Simulation summary

orthorhombic Mo3O8 in Cmmm, no. 65, gap: HSE06, wavelength: 285, period: 100, width: 30, height: 150; r2SCAN, with independent particles; film's refractive index n at 285 nm 2.63; film's extinction coefficient k at 285 nm 1.72